Calculations on a vanadium-site vacancy in V2O3(SeO3)2 (space group P2_1/c) (crystallographic site 4e, x/a = 0.39, y/b = 0.13, z/c = 0.63) with r2SCAN+rVV10 with HSE06 band edges yield a (-/2-) level relative to the valence band maximum of 2.41 eV, a (-/2-) level's depth below the conduction band minimum of 0.89 eV, a (2-/3-) level relative to the valence band maximum of 2.89 eV, a (2-/3-) level's depth below the conduction band minimum of 0.41 eV, a (3-/5-) level relative to the valence band maximum of 2.96 eV and a (3-/5-) level's depth below the conduction band minimum of 0.35 eV.